[DFT (PBEsol)] VMo2HfC4 in I4/mmm, No. 139: volume of the conventional unit cell (Z = 2) = 164.6 Å³, volume per atom = 10.29 Å³